r2SCAN meta-GGA gives the strontium copper phosphide SrCu3P2 [C2/m] an electric field gradient Vzz at Sr of -1.57 ×10²¹ V/m², an electric field gradient asymmetry η at the strontium nucleus of 0.47, an abs(CQ) for Sr of 11.6 MHz and a highest zero-field quadrupole resonance frequency of the Sr nuclei of 1.90 MHz.
r2SCAN meta-GGA gives the calcium nickel silicide CaNiSi3 [I4mm] a plasma frequency of 4.80 eV, a root-mean-square Fermi velocity of 7.23 ×10⁵ m/s, a resistivity–mean free path product (ρλ) of 16.1 ×10⁻¹⁶ Ω m², an ωp,min of 3.92 eV, a ħω_p (max) of 5.18 eV and a product of resistivity and electron mean free path along the most favourable axis of 14.6 ×10⁻¹⁶ Ω m².